First-principles data

Q: What does the Boltzmann equation for a metal (r2SCAN, scaled by Ziman's formula, with PBEsol's spin-orbit correction) give for Ta4GaC2 (space group Cmcm)?
A: The phonon contribution to the resistivity at 77 K from Ziman's formula with the r2SCAN functional and any spin-orbit coupling (SOC) correction is 7.90 μΩ-cm.